Calculations on Cl6 Er1 Pb1 Tl1 (P-31c) with DFT-HSE06 (remark: 4f levels left out) yield a theoretical direct band gap of 4.98 eV.

Calculations on Bi3SbTe6 (R-3m) with GW (G₀W₀@r2SCAN) yield a theoretical direct band gap of 0.76 eV, a quasiparticle weight at the valence band maximum of 0.76 and a Z factor at the conduction band edge of 0.77.

With DFT-HSE06, we obtain for Ni5ZrO4(BO3)2 (Pmc21) a theoretical direct band gap of 2.77 eV.

With DFT-HSE06, we obtain for Ca1 Cl6 Cs1 Pm1 (P-31c) (remark: 4f levels left out) a theoretical direct band gap of 6.77 eV.

With DFT-HSE06, we obtain for Be1 F6 Pd1 (P2_1/c) a theoretical direct band gap of 3.74 eV.

With DFT-HSE06, we obtain for Br6 H1 Pa1 (P-1) a theoretical direct band gap of 3.33 eV, a theoretical band gap including spin-orbit coupling of 3.13 eV and a theoretical Eg^dir (with SOC) of 3.14 eV.

Calculations on Ga4 O7 Sr1 (C2/c) with DFT-HSE06 yield a theoretical direct band gap of 4.36 eV.

Calculations on Ac2 F8 Hg1 (C2/m) with DFT-HSE06 yield a theoretical direct band gap of 5.76 eV, a theoretical band gap including spin-orbit coupling of 5.31 eV and a theoretical Eg^dir (with SOC) of 5.57 eV.

With r2SCAN+rVV10, we obtain for Cs3SrGe2Cl9 (P-3m1) a theoretical direct band gap of 2.76 eV.

With DFT-HSE06, we obtain for Ac2 La1 Rb3 S6 (C2/m) a theoretical direct band gap of 3.74 eV, a theoretical band gap including spin-orbit coupling of 3.57 eV and a theoretical Eg^dir (with SOC) of 3.67 eV.

Calculations on In(TeO3)Br (P21/c) with DFT-HSE06 yield a theoretical direct band gap of 4.23 eV, a theoretical band gap including spin-orbit coupling of 4.07 eV and a theoretical Eg^dir (with SOC) of 4.07 eV.

With DFT-HSE06, we obtain for LiCa2C3H (P4/mbm) a theoretical direct band gap of 2.35 eV and a theoretical band gap including spin-orbit coupling of 1.99 eV.